Computed values

barium gallium tantalum oxide Ba4GaTaO8 (Cmmm) by DFT (r2SCAN) -> ⟨ħω_LO⟩ 62 meV